PBEsol on HSE06 bands + spin-orbit coupling gives conduction electrons in rock-salt lead selenide (Fm$\bar{3}$m) (remark: The mobility isn't shown to be converged with the carriers' mesh of wavevectors; HSE06's gap is hardly wider than PBEsol's, or is narrower, as it can be where PBEsol inverts the bands. The scattering would then be that of the wrong states, so the values are doubtful) an effective density of states at 300 K of 0.31 ×10¹⁹ per cm³, a modelled Seebeck coefficient at 1e18 per cm3 at 300 K of -310 μV/K, a modelled highest power factor at 300 K of 44 μW/(cm K²), an electronic permittivity of 21.6, a static permittivity of 185.3 and a highest phonon energy of 18 meV.